DFT results

crystal	symmetry	functional	result	measured
ZnCoSi<sub>2</sub>O<sub>6</sub>	#146	r²SCAN+U	density 2.90 g/cm³; energy above competing phases 106 meV/atom	-
CuAu-type copper gallium telluride	-	r²SCAN+rVV10	density 5.99 g/cm³; energy above competing phases 8 meV/atom; cohesive energy 3.35 eV/atom	CuGaTe2 (I-42d): cohesive energy 3.239 eV per atom (heat of atomization); CuGaTe2 (chalcopyrite, I-42d): density 5.99 g/cm³